Calculated properties

compound, symmetry, case, method, result, experiment
LaK2P2S7, P2_1/c, -, r2SCAN+rVV10, C11 32.4 GPa; C12 15.3 GPa; C13 23.8 GPa; C22 40.2 GPa; C23 14.4 GPa; C33 43.9 GPa, -
monoclinic ZrLi2O3, -, -, r²SCAN, E_above_hull 0.0 meV atom⁻¹; energy of cohesion 5.85 eV per atom; crystallographic density Dx 4.19 g/cm^3, density = 4.15 g/cm³
C10H22CoN4O16P4, P-1, -, r2SCAN+U+rVV10, average spin moment per Co atom including induced moments 3 Bohr magnetons, -
Zr3O3N2, Cmcm, V_N defect, r2SCAN with HSE06 band edges, full width at half maximum of the emission band at room temperature for hole capture at charge +1 0.55 eV, -